Simulation summary

PBE0 run on In4P3Bi (space group P-43m) finished: calculated smallest direct gap = 0.777 eV
rev-vdW-DF2 run on NaTaN2 (space group R-3m), -2.4% biaxial strain in the (11-20) plane finished: calculated smallest direct gap = 1.831 eV